{"formula": "Li2FeBr4", "sg": "Cmmm", "xc": "r2SCAN+U", "largest local spin moment inside an integration sphere [μB]": 3.64}
{"formula": "MgFeAlCr3O8", "sg": "P1", "xc": "r2SCAN+U", "largest local spin moment inside an integration sphere [μB]": 3.31}
{"formula": "Mn1 Pt8 Rh2", "sg": "#12", "xc": "DFT (r2SCAN)", "largest local spin moment inside an integration sphere [μB]": 4.04}
{"formula": "Cu2 Gd1 O2 S2 Y1", "sg": "#99", "xc": "DFT (r2SCAN)", "largest local spin moment inside an integration sphere [μB]": 6.84}
{"formula": "Gd3 O6 Y1", "sg": "#36", "xc": "DFT (r2SCAN)", "largest local spin moment inside an integration sphere [μB]": 6.86, "average spin splitting within 1 eV below the valence band maximum [eV]": 0.021, "average spin splitting in the lowest 1 eV of unoccupied states [eV]": 0.010, "energy difference E_non-AM − EAM between the most stable non-altermagnetic and altermagnetic orders [meV per magnetic atom]": 0.0}
{"formula": "VBe12", "sg": "I4/mmm", "xc": "DFT (r2SCAN)", "largest local spin moment inside an integration sphere [μB]": 0.81}
{"formula": "Cu1 O7 Si2 Sr2", "sg": "#113", "xc": "DFT (r2SCAN)", "largest local spin moment inside an integration sphere [μB]": 0.69, "average spin splitting within 1 eV below the valence band maximum [eV]": 0.005, "average spin splitting in the lowest 1 eV of unoccupied states [eV]": 0.00, "energy difference E_non-AM − EAM between the most stable non-altermagnetic and altermagnetic orders [meV per magnetic atom]": 0.0}
{"formula": "CsRa2Cr2F11", "sg": "I4/mmm", "xc": "r2SCAN+U", "largest local spin moment inside an integration sphere [μB]": 2.40}
{"formula": "Hf6VZn5", "sg": "Cmmm", "xc": "DFT (r2SCAN)", "largest local spin moment inside an integration sphere [μB]": 1.94}
{"formula": "CsPaSe2Cl", "sg": "P21/m", "xc": "r2SCAN+rVV10", "largest local spin moment inside an integration sphere [μB]": 0.93}
{"formula": "Ce4 O7 S3 Si2", "sg": "#141", "xc": "DFT (r2SCAN)", "largest local spin moment inside an integration sphere [μB]": 0.95, "average spin splitting within 1 eV below the valence band maximum [eV]": 0.001, "average spin splitting in the lowest 1 eV of unoccupied states [eV]": 0.004, "energy difference E_non-AM − EAM between the most stable non-altermagnetic and altermagnetic orders [meV per magnetic atom]": 0.1}
{"formula": "Al1 Cr1 Nb1", "sg": "#38", "xc": "DFT (r2SCAN)", "largest local spin moment inside an integration sphere [μB]": 2.70}
{"formula": "V3CoRh2", "sg": "Cmmm", "xc": "DFT (r2SCAN)", "largest local spin moment inside an integration sphere [μB]": 1.26}
{"formula": "Gd1 Ni1 Sb1", "sg": "#216", "xc": "DFT (r2SCAN)", "largest local spin moment inside an integration sphere [μB]": 7.04}
{"formula": "C12H8MnN10", "sg": "#2", "xc": "r2SCAN+rVV10", "largest local spin moment inside an integration sphere [μB]": 4.18}
{"formula": "O1 Y6", "sg": "#62", "xc": "DFT (r2SCAN)", "largest local spin moment inside an integration sphere [μB]": 0.16}
{"formula": "In4 Sc5 Zn1", "sg": "#123", "xc": "DFT (r2SCAN)", "largest local spin moment inside an integration sphere [μB]": 0.37}
{"formula": "Eu1 Mg2", "sg": "#194", "xc": "DFT (r2SCAN)", "largest local spin moment inside an integration sphere [μB]": 7.04, "energy difference E_non-AM − EAM between the most stable non-altermagnetic and altermagnetic orders [meV per magnetic atom]": -16}
{"formula": "F5 O7 V4", "sg": "#1", "xc": "r2SCAN+U", "largest local spin moment inside an integration sphere [μB]": 0.65}
{"formula": "CuMgGe2O6", "sg": "C2/c", "xc": "r2SCAN+U", "largest local spin moment inside an integration sphere [μB]": 0.76}
{"formula": "Ge1 In2 Ti6", "sg": "#189", "xc": "DFT (r2SCAN)", "largest local spin moment inside an integration sphere [μB]": 1.17}
{"formula": "As4 Cu3 Mn1 Sr2", "sg": "#115", "xc": "DFT (r2SCAN)", "largest local spin moment inside an integration sphere [μB]": 3.97}
{"formula": "Mn1 Pd3 Ti8", "sg": "#123", "xc": "DFT (r2SCAN)", "largest local spin moment inside an integration sphere [μB]": 2.82}
{"formula": "Cs4TlMn3Br12", "sg": "Im-3m", "xc": "r2SCAN+U+rVV10", "largest local spin moment inside an integration sphere [μB]": 4.43}